DFT results

## Na2InNpSe4 (sodium indium neptunium selenide) [P2/m, monoclinic]
r2SCAN+rVV10 results
Np-site μ_spin magnitude (incl. SOC): 3.49 Bohr magnetons
spin contribution to the total magnetic moment with SOC: 3.79 μB per formula unit

## BeAg2I3Br [Cm, monoclinic]
r²SCAN results
lowest optical-branch frequency at the BZ center (negative for an imaginary mode): 24.81 cm^-1
average electronic part of the relative permittivity: 3.981
isotropically averaged refractive index n(λ → ∞): 1.995

## BaSnSiSe4 [P21/m, monoclinic]
r2SCAN+rVV10 results
EFG tensor eigenvalue V_zz for Ba: 4.52 ×10²¹ V/m²
electric field gradient asymmetry η at the barium nucleus: 0.51
magnitude of the Ba quadrupole coupling constant: 25.8 MHz
position of the highest-frequency peak in the barium NQR spectrum: 13.4 MHz
EFG tensor eigenvalue V_zz for Sn: 9.97 ×10²¹ V/m²
electric field gradient asymmetry η at the tin nucleus: 0.70

## Cu2Cr3GeS8 [R-3m, rhombohedral], for T = 300 K
r²SCAN results
frequency at 50% cumulative lattice thermal conductivity for 100 nm grains: 72 cm^-1
frequency at 90% cumulative lattice thermal conductivity for 100 nm grains: 161 cm^-1

## ordered PtIn1.5Al0.5 [Ibam, orthorhombic]
r²SCAN results
ΔH_f: -0.7 eV atom⁻¹

## MgBe2Se3 [Cmc21], (110) surface
r²SCAN results
surface energy σ: 0.5 J/m2

## LiMoN2 (lithium molybdenum nitride) [P63/mmc, hexagonal]
r²SCAN results
remark: the magnetic order is undecided
total magnetic moment per atom: 0.1 Bohr magnetons per atom

## Mg-Ag-Cu compound Mg3AgCu2 [P4/mmm, tetragonal]
rev-vdW-DF2 results
remark: doubtful: it includes the strain energy of another functional's geometry
ΔH_f: -0.2 eV atom⁻¹